DFT results

crystal; symmetry; theory; result
VNi; Amm2, no. 38; PBEsol; "cell volume V 139.0 Å³; number of atoms in the cell 12; volume per atom 11.59 Å³"
AgAl; R-3m, no. 166; optB88-vdW; "cell volume V (hexagonal axes) 103.9 Å³; number of atoms in the cell 6"
CsLaZnTe3; Cmcm, no. 63; r2SCAN; cell volume V (Z = 4) 953.8 Å³
murashkoite (FeP); -; PET-OMat-S (machine-learned potential); "cell volume V (Z = 4) 90.54 Å³; volume per atom 11.32 Å³"
YIrZn; Cmcm, no. 63; r2SCAN+SOC; cell volume V (12 atoms) 226.1 Å³
GaBi; Pm-3m, no. 221; SCAN; cell volume V (2 atoms) 49.60 Å³
ordered Hf0.5Ti0.5O2; Pnc2, no. 30; PBEsol; cell volume V (12 atoms) 133.6 Å³
HfZr2CN2; Imm2, no. 44; PET-OMat-S (machine-learned potential); "cell volume V 147.5 Å³; number of formula units Z 2"
CoNbO2F2; C2/c; PBE+U; "cell volume V 314.2 Å³; number of formula units Z 4"
Cd4Sn3Se2Te5; R3m, no. 160; PET-OMat-S (machine-learned potential); "cell volume V (hexagonal axes) 1218 Å³; number of atoms in the cell 42; volume per atom 28.99 Å³"
NbAu2; Immm, no. 71; r2SCAN; "cell volume V 103.5 Å³; number of atoms in the cell 6"
CaNiGa4; Pmma, no. 51; PBEsol; "cell volume V (12 atoms) 203.0 Å³; volume per atom 16.92 Å³"
ordered In0.25Al0.75; P63/mmc, no. 194; PET-OMAD-S (machine-learned potential); cell volume V (8 atoms) 149.7 Å³
Zr2VCN2; Cm, no. 8; r2SCAN; cell volume V (Z = 2) 138.3 Å³
AuSnSb; P213, no. 198; PBEsol; "cell volume V 292.2 Å³; number of atoms in the cell 12"
RbMgAgTe2; I-4m2, no. 119; PBEsol; "cell volume V 307.0 Å³; number of atoms in the cell 10; volume per atom 30.70 Å³"